At the DFT-r2SCAN level, FeCoPt$_{2}$ (space group P4/mmm, tetragonal) shows a crystallographic density D$_{x}$ of 15.38 g/cm3, an energy above the lowest-energy combination of other phases of 54 meV per atom, a cohesive energy of 5.43 eV atom⁻¹ and a N(E$_{F}$) of 0.65 per eV per atom.
According to DFT-r2SCAN, MnCo (space group P4/nmm, tetragonal) has a max. atomic moment of 3.47 μB, a saturation magnetization of 0.00 T, a magnitude of the spin polarization at the Fermi level of 0.00 % and a FM stabilisation energy against the most favourable competing order of -124 meV per magnetic atom.
According to PET-OMat-S (machine-learned potential), Na2NiH4 (space group I4/mmm) has a lowest optical-branch frequency at the BZ center (negative for an imaginary mode) of 169.3 1/cm.
According to DFT-PBEsol, BeHgS$_{2}$ (space group I$\bar{4}$2d, tetragonal) has a static dielectric constant of 14.1.
At the DFT-r2SCAN level, LaSnSbO₆ (space group #149) (calculated at 300 K) shows a median mean free path of heat carriers of 32 nm, a median group velocity of heat-carrying phonons of 2.8 km s⁻¹ and a median lifetime of the phonons responsible for heat conduction of 12 ps.
At the r2SCAN with HSE06 band edges level, a $\mathrm{As_{O}}$ center in wurtzite ZnO (remark: further charges may be stable) shows an unpaired-electron count n$_{unp}$ at a net charge of +3 of 0.00, an unpaired-electron count n$_{unp}$ at a net charge of +1 of 2, an unpaired-electron count n$_{unp}$ at a net charge of 0 of 1 and an unpaired-electron count n$_{unp}$ at a net charge of -1 of 0.00.
At the DFT-HSE06 level, BaAlCr$_{2}$O$_{8}$ (space group P1, triclinic) shows a theoretical smallest direct gap of 1.58 eV.
According to HSE06 + SOC, holes in the valence band of InGaS$_{3}$ (space group Cmc2$_{1}$, orthorhombic) has a maximum PF/τ at 300 K of 22 ×10¹⁰ W/(m K² s), a maximum PF/τ at 600 K of 46 ×10¹⁰ W/(m K² s) and a maximum PF/τ at 900 K of 65 ×10¹⁰ W/(m K² s).
According to r2SCAN+rVV10, HfP$_{2}$S$_{8}$ (space group P$\bar{4}$n2, tetragonal) has a Hf 5d PDOS per atom integrated over occupied states of 2.7, a P 3p PDOS per atom integrated over occupied states of 2.8, a S 3p PDOS per atom integrated over occupied states of 4.4 and a centre of gravity of the occupied S 3p states with respect to the top of the valence band of -3.02 eV.
At the DFT-r2SCAN level, Ca$_{2}$AgPuO$_{6}$ (space group C2/m, monoclinic) shows an electron effective mass at 14° from the c axis of 3.2 m₀, an electron effective mass along [010] of 12 m₀ and a m$_{e}$* at 14° from the (100) plane normal of 16 m₀.
According to DFT-r2SCAN, CaSiTeO$_{6}$ (space group P312, trigonal) (remark: signs depend on the cell's orientation) has an ionic contribution to the Pockels coefficient r$_{22}$ of 0.26 pm/V and an ionic contribution to the Pockels coefficient r$_{41}$ of -0.02 pm/V.
At the r2SCAN+U level, Sr$_{4}$CrMoO$_{8}$ (space group C2/m, monoclinic) shows a √⟨u_a²⟩ of Mo at 298 K of 0.051 angstrom, an rms displacement of Mo along the b axis at 298 K of 0.059 angstrom, a u$_{rms}$,∥c(Mo, 298 K) of 0.051 angstrom, a √⟨u_a²⟩ of O at 298 K of 0.088 angstrom, an rms displacement of O along the b axis at 298 K of 0.083 angstrom and a u$_{rms}$,∥c(O, 298 K) of 0.088 angstrom.
At the DFT-r2SCAN level, ordered ZnGa$_{0.5}$Al$_{0.5}$ (space group C2/m, monoclinic) (-2.4% biaxial strain in the (001) plane) shows an average in-plane stress (tensile positive) of -4.835 GPa.
At the DFT-r2SCAN level, Sc$_{2}$PtAs (space group Amm2, orthorhombic) shows a ⟨ε$_{2}$^inter⟩ (800–2500 nm) of 15.
According to DFT-r2SCAN, Sc$_{2}$RuCu$_{2}$ (space group I4/mmm, tetragonal) has an ε$_{2}$^inter(3 eV) of 14 and an ε$_{2}$^inter(5 eV) of 10.
At the Vashishta (force field) level, wurtzite InP (-3% biaxial strain in the (10-10) plane) shows a strain energy of 15.68 meV per atom and an average in-plane stress (tensile positive) of -3.165 GPa.
At the DFT-PBEsol level, LuBr$_{3}$ (space group P6$_{3}$/m, hexagonal) shows an electron effective mass m* of 0.96 m₀.
At the r2SCAN + SOC level, conduction-band electrons in TiFe$_{4}$Si$_{3}$ (space group P4/mmm, tetragonal) (remark: The undoped crystal's own electrons and holes change the coefficient by 10 μV/K or more up to 10²⁰ per cm³ at 300 K, up to 10²¹ at 600 K and up to 10²¹ at 900 K, and the second set's often at heavier doping and lower temperature too. Those values, of which some even have their sign reversed, hang on the gap, and on giving electrons and holes the same relaxation time. HSE06 gives these bands a gap of 1.10 eV) shows a 600 K Seebeck coefficient when doped to 1e+18 carriers per cubic centimeter of 152 uV/K, a 600 K Seebeck coefficient when doped to 1e+19 carriers per cubic centimeter of 144 uV/K, a 600 K Seebeck coefficient when doped to 1e+20 carriers per cubic centimeter of 0 uV/K and a 600 K Seebeck coefficient when doped to 1e+21 carriers per cubic centimeter of -246 uV/K.
At the r2SCAN shifted to the HSE06 gap level, NaAlSi$_{3}$O$_{8}$ (space group Pc, monoclinic) shows an energy at which direct absorption first reaches 1 per micrometre of 7.80 eV, a theoretical absorption onset relative to the band gap of 0.86 eV, an energy at which direct absorption first reaches 10 per micrometre of 8.70 eV, a direct contribution to the absorption coefficient at 589 nm of 0.00 per μm and a photovoltaic efficiency limit of a 0.5 μm film from direct optical transitions of 0.0 %.
At the DFT-r2SCAN level, CaRh$_{6}$As$_{4}$ (space group P$\bar{6}$m2, hexagonal) shows a Drude plasma frequency of 3.1 eV, an rms Fermi velocity of 0.34 ×10⁶ m/s, a density of states at the Fermi level for both spins of 0.49 per eV per atom, an electron-phonon coupling parameter λ$_{ep}$ of 0.52, a transport electron-phonon coupling constant of 0.54 and a phonon energy at 50% of the integrated transport EPC strength λ$_{tr}$ of 16 meV.
According to DFT-r2SCAN, Nd$_{3}$WO$_{6}$(BO$_{3}$) (space group P6$_{3}$, hexagonal) (remark: 4f levels left out) has a linear pressure coefficient of E$_{g}$ of 3.7 meV/GPa, a theoretical slope of E$_{g}$ versus the natural logarithm of volume of -0.49 eV and a bulk modulus (K) of 133 GPa.
According to DFT-r2SCAN, Li3CuV4O12 (space group C2) has a formation energy of -2.36 eV atom⁻¹.
At the DFT-HSE06 level, the $\mathrm{Al_{Zn}}$–$\mathrm{Li_{Zn}}$ pair in InGaZnO$_{4}$ (space group P2/m, monoclinic) (an ordered alloy) (remark: shallow levels aren't counted) shows a highest stable charge state q$_{max}$ of 1 e and a lowest stable charge state of 0 e.
According to r2SCAN+rVV10 and r2SCAN, AgAlSnSe4 (space group I-4) has a mean longitudinal optical phonon energy of 25 meV.